DFT results

## BeNi2Si (P4/mmm), neutral Si vacancy, 32-atom cell, from the pure elements
DFT-r2SCAN results
formation enthalpy: 0.88 eV

## La8Ge3AsTe4 (R-3m), neutral Te vacancy (site 2 of 2), 32-atom cell, from the pure elements
DFT-HSE06 results
remark: doubtful: it includes the strain energy of another functional's geometry
formation enthalpy: 4.45 eV

## CrHfN2 (No. 166)
DFT-r2SCAN results
ΔE_f: -1.33 eV per atom

## SrPd2Sn2 (P21/m)
DFT-r2SCAN results
electronic density of states N(E_F) with SO coupling: 0.48 per eV per atom

## RbKCdO2 (No. 107), +3% biaxial strain in the (001) plane, other dimensions held
revTPSS results
remark: doubtful
directional harmonic mean hole mass ⟨1/m_h*⟩⁻¹: 2.457 m_0

## Cu2Ag3In4 (No. 12)
DFT-r2SCAN results
average Bader volume per Cu atom: 14.8 Å³
average Bader volume per Ag atom: 19.6 Å³
average Bader volume per In atom: 22.2 Å³

## ordered SrZn2Sn0.5Si1.5 (No. 115)
DFT-r2SCAN results
volumetric mass density: 5.23 g/cm^3

## ordered Nb2In0.5Ga0.5 (No. 12)
DFT-PBEsol results
average DOS within approximately ±0.2 eV of the Fermi level: 0.960 states/eV per atom
VRH shear modulus G: 59.93 GPa
Hill-averaged Young's modulus: 160.0 GPa
Poisson's ratio (Voigt–Reuss–Hill average): 0.335
polycrystalline longitudinal sound velocity: 5.279 km s⁻¹
polycrystalline transverse sound velocity: 2.629 km s⁻¹

## Hf2B3C (No. 44), on the lattice of Y2B3C
DFT-PBEsol results
remark: without LO-TO splitting
maximum zone-center phonon frequency (no LO-TO splitting): 748 1/cm

## YMn2Pd8 (No. 12)
DFT-r2SCAN results
total magnetic moment per atom: 0.00 μB/atom

## ordered Rb0.75K0.25TlCl2 (No. 166)
r²SCAN+rVV10 results
effective mass of electrons in the (001) plane: 0.46 m_0
electron mass parallel to the c-axis: 0.65 m_0

## P-4m2 InGaAs2(100) [zincblende (110)] on Cmcm InBr(010)
r²SCAN+rVV10 with HSE06 band edges results
valence band step from InBr to InGaAs2: 0.13 eV
conduction band step from InBr to InGaAs2: -0.62 eV